| Formula | Symmetry | Method | Result |
|---|---|---|---|
| TiTaSnC | P63mc | DFT-r2SCAN | volume of the unit cell (Z = 2) 121.0 Å³ |
| BaCu2P4 | I4/mmm | DFT-r2SCAN | volume of the unit cell (Z = 2) 265.3 Å³ |
| Ge3Si5 | P3m1 | Tersoff (force field) | volume of the unit cell 167.6 Å³; number of formula units Z 1 |
| InGaAlN3 | P21 | PET-OMAD-S+D3(BJ) (machine-learned potential) | volume of the unit cell 144.3 Å³; number of atoms in the cell 12 |
| TiMoC | P3m1 | DFT-PBEsol | volume of the unit cell (Z = 1) 36.92 Å³ |
| MoAsP | C2/m | DFT-PBEsol | volume of the unit cell 186.9 Å³; number of atoms in the cell 12; volume per atom 15.58 Å³ |
| cuprous hexafluoroantimonate | P3m1 | r²SCAN+D3(BJ) | volume of the unit cell 405.9 Å³; number of formula units Z 3 |
| Y3Co2Ga | P4/mmm | DFT-PBEsol | volume of the unit cell (Z = 1) 116.0 Å³ |
| Ba2O | P4/nmm | DFT-PBEsol | volume of the unit cell (Z = 2) 236.4 Å³ |
| BaPd2Zn2 | I4/mmm | DFT-r2SCAN | volume of the unit cell (10 atoms) 211.9 Å³ |
| Co4NiSi10 | Immm | DFT (LDA) | volume of the unit cell 367.7 Å³; number of atoms in the cell 30 |
| NbVN2 | Imm2 | vdW-DF | volume of the unit cell 81.73 Å³; number of atoms in the cell 8; volume per atom 10.22 Å³ |